compound & space group & functional & result \\
\hline
MgCaSe2 & R3m & r²SCAN & lowest optical phonon frequency at Γ (imaginary shown as negative) 41.59 cm⁻¹; κl,avg (300 K) 5.777 W/mK; κL perpendicular to c at room temperature 6.666 W/mK; isotropic average of the lattice thermal conductivity tensor at room temperature in the absence of isotopic disorder 5.947 W/mK \\
monoclinic lanthanum gallium aluminum antimonide LaGa2AlSb4 & C2/m & GGA-PBEsol & lowest optical phonon frequency at Γ (imaginary shown as negative) -35.42 cm⁻¹ \\
Heusler HfPd2In & - & PET-OMat-S (machine-learned potential) & lowest optical phonon frequency at Γ (imaginary shown as negative) 71.84 cm⁻¹ \\
In2SnBi2 & C2/m & HSE06 & lowest optical phonon frequency at Γ (imaginary shown as negative) 21.90 cm⁻¹ \\